According to HSE06, Li2Tl2IrO6 (space group C2/m) has a theoretical E_g (one spin channel) of 1.61 eV.